Calculated properties

When KMg$_4$AsP$_2$ in P4/mmm is calculated with DFT (r2SCAN), the mean atomic volume is 24.5 A^3/atom.
When RuNiCuAl$_2$ in I4mm is calculated with SevenNet-l3i5 (machine-learned potential), the mean atomic volume is 12.6 A^3/atom.